Rb4CaU3O12 (Im-3m, #229)
functional: r2SCAN meta-GGA
E_f: -3.0 eV/atom

Ho8Rh5C12 (C2/m)
functional: r2SCAN meta-GGA
E_f: -0.5 eV/atom

VWNi2 (P21/m, #11)
functional: r2SCAN meta-GGA
E_f: -0.1 eV/atom

AlB2-type CrB2 (P6/mmm, #191)
functional: BEEF-vdW, with its ensemble's spread
E_f: -0.4 eV/atom
measured: formation enthalpy -30 kcal/mol (298 K)

CaSn3Te4 (I-43m, #217)
functional: r2SCAN meta-GGA
E_f: -0.7 eV/atom

Er2Mn3Rh4B6 (R-3m)
functional: r2SCAN meta-GGA
E_f: -0.5 eV/atom

LiGaZrSn2Ta2O13 (C2221, #20)
functional: HSE06 hybrid DFT
E_f: -2.5 eV/atom

Ti4GeV2O15 (C2/c)
functional: r2SCAN+U
E_f: -2.8 eV/atom

CaNi4Si2 (P42/mnm, #136)
functional: r2SCAN meta-GGA
E_f: -0.5 eV/atom

Li8Mg3CdSi4Te16 (P-4)
functional: r2SCAN meta-GGA
E_f: -0.7 eV/atom

HfZrC2 (P-3m1)
functional: WC
remark: doubtful: it includes the strain energy of another functional's geometry
E_f: -0.9 eV/atom

ErZrSbO5 (C2/c, #15)
functional: r2SCAN+rVV10
E_f: -3.1 eV/atom

Pd3Au2 (P21/m)
functional: r2SCAN meta-GGA
E_f: -0.1 eV/atom

Au3Sn (Pm-3m, #221)
functional: r2SCAN meta-GGA
E_f: 0.0 eV/atom

SbSBr (P3m1, #156)
functional: RPA@r2SCAN
E_f: -0.5 eV/atom

Zr3CoNiAuAl3 (P-6, #174)
functional: r2SCAN meta-GGA
E_f: -0.7 eV/atom

ScLiAlSn (Pmmm, #47)
functional: HSE06 hybrid DFT
E_f: -0.5 eV/atom

Ge5Pb3C6 (Cm, #8)
functional: r2SCAN meta-GGA
E_f: 0.7 eV/atom

SmBr2F (R3m, #160)
functional: r2SCAN+rVV10
E_f: -3.0 eV/atom

Hf2ZrPtSe7Te (Pm, #6)
functional: r2SCAN+D3(BJ)
E_f: -1.2 eV/atom

Ca6AuN (C2/m, #12)
functional: r2SCAN+rVV10
E_f: -0.5 eV/atom

claudetite (As2O3) (P21/c), on the r2SCAN+rVV10 structure
functional: RPA
E_f: -1.4 eV/atom
measured: formation enthalpy -156.2 kcal/mol (claudetite, single crystal, 298 K)

TiInSn (Cmcm, #63)
functional: DFT (PBEsol)
E_f: -0.2 eV/atom

ZrSe3 (Cmcm, #63)
functional: mBEEF
remark: doubtful: it includes the strain energy of another functional's geometry
E_f: -1.1 eV/atom